Computed values

r²SCAN gives Fe1 Ir3 Ti4 (space group I4/mmm) a formation energy of -0.79 eV per atom.
r2SCAN with HSE06 band edges predicts that Sb on Te's site in MgTe2O5 (space group Pbcn) (remark: further charges may be stable) has a unpaired electrons (charge 0) of 1 and a unpaired electrons (charge -1) of 0.00.
r2SCAN with HSE06 band edges predicts that interstitial O in BaGeOF4 (space group Pbcm) has a transition level below conduction band (+2/+1) of 6.18 eV, a transition level above valence band (+1/0) of 1.30 eV, a transition level below conduction band (+1/0) of 4.98 eV, a transition level above valence band (0/-2) of 3.48 eV and a transition level below conduction band (0/-2) of 2.80 eV.
r²SCAN predicts that Al1 Co1 Fe2 (space group P4mm) has a reflectance (450 nm) of 55 %, a reflectance (550 nm) of 56 %, a reflectance (633 nm) of 56 % and a reflectance (650 nm) of 55 %.